crystal, space group, theory, result
Li4V2(HPO4)3(PO4), "P1, no. 1", DFT-HSE06, largest unsigned sphere-projected magnetic moment among vanadium sites 2.24 μ_B
CoMnO4, "P2/m, no. 10", DFT-HSE06, largest unsigned sphere-projected magnetic moment among manganese sites 2.68 μ_B; largest unsigned sphere-projected magnetic moment among cobalt sites 1.11 μ_B